Computed values

[vdW-DF2] AgCuPd3Sb [Pmmm], (1+1) SL: average DOS within approximately ±0.4 eV of the Fermi level = 0.388 states/eV per atom